orthorhombic lead diselenide [Pnnm] / HSE06 / onset of strong absorption (10 per μm): 1.425 eV / reflectance at 589 nm: 26.93 % / refractive index at 589 nm: 3.013 / extinction coefficient at 589 nm: 0.624 / refractive index at 193 nm: 1.541 / extinction coefficient at 193 nm: 1.947
monoclinic Ba2BiO6Ta [C2/m], +0.75% strain applied along the [001] axis / TASK / onset of strong absorption (10 per μm): 4.284 eV / reflectance at 589 nm: 13.58 % / refractive index at 589 nm: 2.167 / extinction coefficient at 589 nm: 0.000 / refractive index at 193 nm: 2.593 / extinction coefficient at 193 nm: 1.337
orthorhombic Be4OTe3 [Amm2] / mBJ (remark: doubtful: so small a gap may close between the k-points) / onset of strong absorption (10 per μm): 3.530 eV / reflectance at 589 nm: 22.03 % / refractive index at 589 nm: 2.765 / extinction coefficient at 589 nm: 0.097 / refractive index at 193 nm: 2.245 / extinction coefficient at 193 nm: 2.395
hexagonal nitrogen [P63/mmc], at a pressure of 1 GPa / rev-vdW-DF2 / onset of strong absorption (10 per μm): 7.315 eV / reflectance at 589 nm: 3.776 % / refractive index at 589 nm: 1.482 / extinction coefficient at 589 nm: 0.000 / refractive index at 193 nm: 1.702 / extinction coefficient at 193 nm: 0.000; vs observed: N2 (solid) at ambient pressure: refractive index = 1.22 (4 K)